(11-20)-oriented MnFe3Ni surface [#160], 4.8 Å film
functional: MEAM (force field)
specific surface energy: 2.09 J/m²